Simulation summary

| Compound | Symmetry | System | Method | Median free path (heat carriers) [nm] | Median speed (heat carriers) [km/s] | Median lifetime (heat carriers) [ps] |
|---|---|---|---|---|---|---|
| Rh2MnS4 | Fd-3m, #227 | at 300 K | r²SCAN | 190 | 2.9 | 60 |
| RuCaO4 | P-1, #2 | at 300 K | r²SCAN | 12 | 2.7 | 3.9 |
| Sr2GeO4 | P21/c | at 300 K | r²SCAN | 15 | 2.6 | 4.6 |
| TiCa2O4 | Pnma, #62 | at 600 K | r²SCAN | 15 | 3.5 | 3.9 |
| MnSbSe4 | P2/m, #10 | at 600 K | r2SCAN+rVV10 | 17 | 2.1 | 6.4 |
| Cu2ThP2 | P-3m1, #164 | at 300 K | r²SCAN | 44 | 2.1 | 20 |
| GdInO3 | Pnma | at 300 K | r²SCAN | 2.9 | 2.3 | 1.4 |
| SnSr4S5 | I4, #79 | at 300 K | r2SCAN+rVV10 | 20 | 2.2 | 7.9 |
| Co2Si-type dinickel germanide | - | at 600 K | r²SCAN | 2.4 | 2.1 | 1.1 |
| PtTbSb | F-43m, #216 | at 300 K | r²SCAN | 22 | 1.8 | 11 |
| Zn2SeS | P-4m2, #115 | at 600 K | r²SCAN | 120 | 2.6 | 35 |
| CrPTeS3 | C2/m, #12 | at 600 K | r2SCAN+rVV10 | 33 | 2.4 | 13 |
| Mn2PdO6 | P-31m | at 300 K | r2SCAN+U+rVV10 | 130 | 4.7 | 24 |
| zinc selenogallate | P-42m, #111 | at 600 K | r²SCAN | 39 | 2.1 | 17 |
| PtCo5S8 | F-43m, #216 | at 600 K | r²SCAN | 36 | 2.6 | 11 |
| MgMn2GaO6 | P1 | at 300 K | r2SCAN+U | 51 | 4.2 | 9.8 |
| Cr2Ga4O9 | P-3c1, #165 | at 300 K | r2SCAN+U | 95 | 4.1 | 20 |
| calcium hexafluoroplatinate(IV) | R-3, #148 | at 300 K | r²SCAN | 5.4 | 2.3 | 2.7 |
| SrMnO4B | Pnma, #62 | at 300 K | r2SCAN+U | 24 | 3.0 | 7.2 |
| SnGaON | Pca21, #29 | at 600 K | r2SCAN+rVV10 | 130 | 2.7 | 41 |
| SrB2S4 | P21/c, #14 | at 300 K | r²SCAN | 20 | 2.4 | 8.2 |
| Ba2ScSbO6 | Fm-3m | at 600 K | r²SCAN | 29 | 3.2 | 6.5 |
| BaMn(SeO4)2 | R-3 | at 300 K | r2SCAN+U | 8.6 | 2.1 | 3.6 |
| AuCuF5 | P-1, #2 | at 300 K | r²SCAN | 3.2 | 1.8 | 2.1 |
| Ta3B4 | Immm, #71 | at 600 K | r²SCAN | 50 | 3.1 | 17 |
| Ga3SmK3B12S12I | P6322, #182 | at 300 K | r²SCAN | 3.4 | 1.6 | 2.2 |
| TaO2I | Cmcm, #63 | at 600 K | r2SCAN+rVV10 | 16 | 3.1 | 3.7 |
| GaIn3O6 | R-3, #148 | at 300 K | r²SCAN | 110 | 3.1 | 29 |
| Ca2Cr3O8 | P-1 | at 300 K | r2SCAN+U | 43 | 4.0 | 10 |
| D022 VNi3 | I4/mmm | at 600 K | r²SCAN | 8.2 | 2.7 | 3.4 |
| ZrSi2O6 | C2/c, #15 | at 300 K | r²SCAN | 41 | 3.4 | 11 |
| InMg2BiO6 | R3, #146 | at 600 K | r²SCAN | 32 | 3.2 | 9.5 |